DFT results

- HoTaOs₂ [Fm3̄m, No. 225]: GGA-PBE (remark: 4f moments left out) total magnetic moment per formula unit 0.00 μB
- Sr₂IrInO₆ [C2/m, No. 12]: r²SCAN-L (remark: other calculations of this phase find no net moment) magnetic moment 2.0 μB per formula unit
- Mn₂Ti₃AlS₈ [R3̄m, No. 166]: r²SCAN (remark: another spin order may be lower) magnetic moment 7.0 μB per formula unit
- KNi(CO₃)₂ [R3̄, No. 148]: r²SCAN+U total magnetic moment 1.0 μB/formula unit
- Cu₃Mn₄F₁₄ [P3, No. 143]: r²SCAN net magnetic moment 17.00 μB per formula unit
- MnGa₂S₂Se₂ [P1, No. 1]: PBEsol+SOC (remark: other calculations of this phase find no net moment) total spin moment 5.00 μB per formula unit
- SrIrPH [P-6m2]: r²SCAN+rVV10 (remark: the magnetic order is undecided) M_tot per f.u. 0.00 μ_B
- Y₂Os₃Al [P6₃/mmc, No. 194]: r²SCAN magnetic moment 1.21 μB per formula unit
- Nd₈Cr₇OsO₂₄ [P1̄, No. 2]: r²SCAN+U (remark: 4f moments left out) magnetic moment 2.0 μB/formula unit
- Hf₂Ir₂Co₂InGa [P4̄m2, No. 115]: WC (remark: other calculations of this phase find no net moment) magnetic moment 2.02 μB/formula unit
- CaTi₂Cr₂O₉ [Pmmn, No. 59]: r²SCAN (remark: another spin order may be lower) total magnetic moment 4.00 μB/formula unit
- FeCoB [Ima2]: GGA-PBE total magnetic moment 3.1 μB/formula unit
- KOs2O6 [Fd-3m]: SCAN (remark: in its own antiferromagnetic order) total magnetic moment per formula unit 0.00 μB
- NiAc2TcO6 [P21/c]: r²SCAN+U net magnetic moment 0.00 μB/formula unit
- GaZrO₄ [C2/m, No. 12]: r²SCAN+rVV10 net moment per formula unit 0.00 μB
- B2 RuGa [Pm-3m]: r²SCAN magnetic moment 0.00 μB per formula unit
- Pd₃SnGeSb [Pnma, No. 62]: r²SCAN magnetic moment per formula unit 0.00 μB
- Cu₂BCl₆ [Ibam, No. 72]: r²SCAN+U+rVV10 total spin moment 0.00 μB/formula unit
- Hf2Ti6N7 [Fm-3m]: r²SCAN magnetic moment 0.00 μB per formula unit
- MnCr₂Te₄ [P1̄, No. 2]: GGA-PBEsol total spin moment 0.00 μB/formula unit
- BaPbFeNbO₆ [F4̄3m, No. 216]: r²SCAN (remark: another spin order may be lower) magnetic moment per formula unit 5.0 μB
- cubic BaFeO3 [Pm-3m]: HSE06 magnetic moment 4.0 μB/formula unit
- CrFePt2Cd2 [R3m]: r²SCAN (remark: not the ground state) total spin moment 7.70 μB per formula unit
- Cs₂RhU₃O₁₂ [R3̄m, No. 166]: r²SCAN total magnetic moment per formula unit 0.00 μB
- CoSbAs [P2₁/c, No. 14]: r²SCAN+rVV10 total spin moment 0.00 μB per formula unit
- AlThF₇ [P2₁2₁2₁, No. 19]: r²SCAN magnetic moment 0.00 μB/formula unit
- CoNbF₆ [P1̄, No. 2]: r²SCAN+U (remark: the magnetic order is undecided) net magnetic moment 0.00 μB/formula unit
- BaFe2ZrO6 [P4/mmm]: GGA-PBEsol (remark: another spin order may be lower) net magnetic moment 5.11 μB/formula unit
- Co₃CuAl₄ [P3m1, No. 156]: HISS (remark: another spin order may be lower) net moment 5.03 μB/formula unit
- CaFeF₅ [P2₁/c, No. 14]: r²SCAN+U magnetic moment per formula unit 0.00 μB
- Ba₂MnO₄ [I4/mmm, No. 139]: HSE06 (remark: not the ground state) net magnetic moment 3.00 μB/formula unit
- C14 Laves phase NbFe2 [P63/mmc]: r²SCAN+rVV10 total magnetic moment per formula unit 4.40 μB